First-principles data

Tb₂TeS₂ (011) in Immm | r2SCAN | surface energy: 0.41 J/m²
Ag3Au3Ge10P12 in R3m, (02-21) surface | r²SCAN+rVV10 | surface energy: 0.80 J/m²
Ca₃Al₂As₂Se₂ (01-18) in R-3m | r²SCAN+rVV10 | surface energy: 0.62 J/m²
PdCrTeO₆ (110) in P4₂nm, outermost layer 2 O, subsurface O | r2SCAN | surface energy: 0.69 J/m²
Zr4CuAl7 in P2/m, (101) surface | r2SCAN | surface energy: 1.89 J/m²
CaY4ReIr2AlH24 in R3m, (10-14) surface | r2SCAN (remark: may be polar) | surface energy: 0.98 J/m²
Sc₅Ta₂B₁₃ (151) in Cmcm | r2SCAN | surface energy: 2.74 J/m²
TiPt8 in I4/mmm, (110) surface, ending in 3 Pt over TiPt2 | r2SCAN | surface energy: 1.90 J/m²
Sc₃MgIn (105) in I4mm | r²SCAN+rVV10 | surface energy: 1.30 J/m²
RuPdAl₂ (110) in P4/mmm, outermost layer RuPdAl₂, subsurface RuPdAl₂ | r2SCAN | surface energy: 2.01 J/m²
sulvanite-type copper vanadium selenide (100) | r²SCAN+rVV10 (remark: may be polar) | surface energy: 0.76 J/m²
Pd₃Ag₄ (001) in Immm | r2SCAN | surface energy: 1.25 J/m²
AgZn₂AlS₄ (001) in I-42m, outermost layer a half-occupied layer of Zn, subsurface 2 S | r2SCAN | surface energy: 0.63 J/m²
RbKCl₂ (110) in Fm-3m, 5.4 Å film | PBEsol | surface energy: 0.19 J/m²
Ta₂Al₃ (40-1) in C2/m | r2SCAN | surface energy: 2.03 J/m²
MnP-type platinum silicide (101) | r2SCAN | surface energy: 1.40 J/m²
TiNb2Mo in F-43m, (110) surface, 9.1 Å film | mBEEF (remark: doubtful: it includes the strain energy of another functional's geometry) | surface energy: 2.11 J/m²
magnesium thioaluminate (011) in Imma | r2SCAN | surface energy: 0.49 J/m²
Cu₃ZnAl₂ (001) in Imma, 6.3 Å film | HSE06 (remark: doubtful: it includes the strain energy of another functional's geometry) | surface energy: 1.01 J/m²
Fe₇Co (11-20) in P-6m2, 3.6 Å film | PBEsol (remark: doubtful: the cells may differ in a second way, such as a distortion that only some of them made, so their differences needn't come from the stated change) | surface energy: 3.02 J/m²
BiZn₂VO₆ (010) in P-1, outermost layer O, subsurface ZnO | r2SCAN | surface energy: 0.73 J/m²
D03 Fe₃Ga (111) in Fm-3m, outermost layer a half-occupied layer of Fe, subsurface Fe and Ga | r2SCAN | surface energy: 2.16 J/m²
ZrTi₆Sb₆ (10-11) in P6/mmm, 12.9 Å film | vdW-DF2 (remark: doubtful: it includes the strain energy of another functional's geometry) | surface energy: 0.70 J/m²
Ca₄Mn₂O₇ (100) in Cmce, outermost layer 2 O, subsurface 2 Ca | r²SCAN+U | surface energy: 0.91 J/m²
Ti₃Al₂O (210) in P4₁32 | r2SCAN | surface energy: 2.14 J/m²
C₆H₁₈B₁₀O₂ (011) in P-1 | r²SCAN+rVV10 | surface energy: 0.12 J/m²
CaAuBi2 in P4/nmm, (100) surface, 11.7 Å film | HISS (remark: doubtful: it includes the strain energy of another functional's geometry) | surface energy: 0.50 J/m²
moganite (silica) in C2/c, (40-3) face | r²SCAN+rVV10 | surface energy: 2.09 J/m²; vs measured: SiO2 (amorphous): mean surface energy = 0.27 J/m² (surface enthalpy)
InBiS₂ (010) in C2/m, 5.6 Å film | r²SCAN+SOC (remark: doubtful: it includes the strain energy of another functional's geometry) | surface energy: 0.35 J/m²
Ca₅Sb₂As₂ (001) in Cmce, outermost layer 2 Ca, subsurface Sb | r²SCAN+rVV10 | surface energy: 0.68 J/m²
PtBe₄Al (10-10) in P6₃mc | r2SCAN | surface energy: 1.57 J/m²
ScHfNb₄ (01-12) in P-3m1 | PBEsol | surface energy: 1.93 J/m²